| formula | space group | system | method | remark | result |
|---|---|---|---|---|---|
| BaMg4Ge3 | P4/mmm | - | r2SCAN meta-GGA | - | single-crystal elastic constant C33 100.6 GPa; single-crystal elastic constant C44 47.28 GPa; ν (Hill average) 0.167; vL (polycrystal) 5.279 km s⁻¹; transverse sound velocity vt of the polycrystalline aggregate 3.337 km s⁻¹; Debye temperature from elastic wave velocities 382.5 K |
| HfSn2S4Se2 | Cm, #8 | - | vdW-DF3-opt2 | - | computed electronic band gap 0.29 eV |
| C14H26N4O8S | P1, #1 | - | r2SCAN+rVV10 shifted to the HSE06 gap | - | n(0) 1.58; high-frequency dielectric constant ε∞ 2.49; n(589 nm) 1.59; long-wavelength birefringence 0.050; birefringence at 589 nm 0.054; constringence 62 |
| Ag2AlSbSe4 | P1, #1 | - | r2SCAN+rVV10 | - | E_above_hull 86 meV/atom; crystal binding energy relative to isolated atoms 3.35 eV per atom; ρ_calc 5.56 g/cm³; formation enthalpy with spin-orbit coupling -0.381 eV per atom |
| Hf2NbSnS8 | P2/m, #10 | - | optB88-vdW | doubtful: it includes the strain energy of another functional's geometry | ΔEf -1.31 eV per atom |
| 64.6ZnO–22.2Al2O3–4.4Ga2O3–8.9MgO glass (mol%) | - | - | r2SCAN+rVV10 | a learned potential made the glass; this method failed its lab check; its conductivities tend to be low | thermal conductivity at 600 K from Allen-Feldman theory 0.992 W m⁻¹ K⁻¹ |
| Mg3(BO3)F3 | P63/m | at 300 K | r2SCAN meta-GGA | - | lattice thermal conductivity 13 W m⁻¹ K⁻¹; lattice thermal conductivity κ_pure of isotopically pure material 13 W m⁻¹ K⁻¹; lattice thermal conductivity κL for 100 nm grains 9.5 W m⁻¹ K⁻¹; thermal diffusivity due to phonons 4.7 mm²/s; isochoric heat capacity Cv 2.80 MJ/(m³ K); heat-capacity-weighted anharmonic phonon linewidth as a percentage of frequency 0.97 |
| La3AuGa3Ge2 | P-62m, #189 | - | DFT (PBEsol) | - | single-crystal elastic constant C33 145.6 GPa; single-crystal elastic constant C44 58.15 GPa; ν (Hill average) 0.345 |
| VWMo2 | P4/mmm | - | r2SCAN meta-GGA | - | 400–700 nm absorption cross section per volume of a sphere in water in the small-particle limit 11 μm²/μm³; 700–1350 nm absorption cross section per volume of a sphere in water in the small-particle limit 4.0 μm²/μm³ |
| MgSc2S4 | Fd-3m | Nd on Sc's site, in the growth that favours it most | r2SCAN with HSE06 band edges | - | formation energy with the Fermi level at midgap 0.70 eV |
| Zr3Ni12Al | P4/mmm, #123 | - | r2SCAN meta-GGA | - | Ni–Al nearest-neighbor distance 2.48 Å; shortest Ni–Ni distance 2.48 Å; Zr–Ni nearest-neighbor distance 2.60 Å |
| In2HfF11 | Ibam | - | r2SCAN shifted to the HSE06 gap | - | na(589 nm) 1.57; real part of the refractive index for E ∥ b at 589 nm 1.87; refractive index n in the crystallographic c direction at λ = 589 nm 1.49 |
| Sc5MgIr6 | Immm, #71 | - | r2SCAN meta-GGA | - | modulus of rigidity 86.3 GPa; E 222 GPa; Poisson's ratio σ 0.29; ρ_calc 12 g/cm³; hydrostatic bulk modulus 176 GPa; universal anisotropic index 0.04 |
| ZrPtIn | P-62m | - | r2SCAN meta-GGA | - | computed electronic band gap 0.00 eV |
| MgZn3O4 | P63mc | temperature: 300 | Boltzmann equation in r2SCAN | - | isotropic average of the lattice thermal conductivity tensor at 300 K (Boltzmann transport, r2SCAN meta-GGA) 29.42 W m⁻¹ K⁻¹; lowest directional κL at 300 K (r2SCAN) 28.0 W m⁻¹ K⁻¹; ratio of maximum to minimum directional lattice thermal conductivity at 300 K from the Boltzmann transport equation with the r2SCAN functional 1.15; average phonon broadening relative to mode frequency at 300 K from the BTE with the r2SCAN functional 1.02 %; off-diagonal share of the lattice thermal conductivity at 300 K from r2SCAN Boltzmann transport 2.02 % |
| cubic BaTiO3 | Pm-3m, #221 | +4.5% shear deformation between [001] and [110] | DFT (PBEsol) | doubtful | min. optical phonon freq. at Γ (imag. as negative) -191.0 cm^-1 |
| Ba4AuZn | P4/mmm, #123 | - | r2SCAN+rVV10 | - | product of resistivity and electron mean free path along the least favourable axis 48.9 ×10⁻¹⁶ Ω m²; charge-current spin polarization Pj -6 % |
| V2CrCo3Ga2 | Pn-3m, #224 | - | r2SCAN meta-GGA | - | density of states at the Fermi level 0.31 per eV per atom |
| Na2BeSiO4 | P2_1/c, #14 | Pm_Na center, 4e site at (0.0, 0.21, 0.11), most favorable growth conditions for the defect | r2SCAN with HSE06 band edges | further charges may be stable | E_form at the VBM (q = +2) -6.79 eV; E_form at the VBM (q = +1) -1.43 eV; E_form at the VBM (q = 0) 4.87 eV |
| monoclinic HfO2 | P21/c | Ba on Hf's site next to N on O's site | PBE0 | Ba_Hf–N_O(+4) may not be converged; the host may rearrange around Ba_Hf–N_O(+4); the host may rearrange around Ba_Hf(0) | pair binding energy ((Ba_Hf-N_O)^4+ formed from Ba_Hf^0 + N_O^4+, energy cost of separating the pair) 2.06 eV |
| Ag2BiScSe4 | P2/m, #10 | CB electrons | r2SCAN + spin-orbit coupling | The undoped crystal's own electrons and holes change the coefficient by 10 μV/K or more up to 10¹⁸ per cm³ at 600 K and up to 10¹⁹ at 900 K, and the second set's often at heavier doping and lower temperature too. Those values hang on the gap, and on giving electrons and holes the same relaxation time. r2SCAN usually makes a gap too narrow. HSE06 gives these bands a gap of 0.70 eV | maximum PF/τ at 300 K 21 ×10¹⁰ W/(m K² s); maximum PF/τ at 600 K 52 ×10¹⁰ W/(m K² s); maximum PF/τ at 900 K 72 ×10¹⁰ W/(m K² s) |
| ordered Cd0.5Zn0.5S | Pna2_1, #33 | small electron polaron | r2SCAN meta-GGA | no self-trapped carrier was found | polaron self-trapping energy 0.00 eV |
| AgCd2GaS4 | I-42m, #121 | CB electrons | HSE06 + spin-orbit coupling | - | Seebeck coefficient α for a doping density of 1e+18/cm³ at 900 K -423 μV/K; Seebeck coefficient α for a doping density of 1e+19/cm³ at 900 K -232 μV/K; Seebeck coefficient α for a doping density of 1e+20/cm³ at 900 K -84 μV/K |
| Lu4Ga2O9 | P2_1/c, #14 | - | HSE06 hybrid DFT | - | computed Eg (direct) 4.99 eV; ρ_calc 8.11 g/cm³; energy relative to competing phases 35 meV/atom |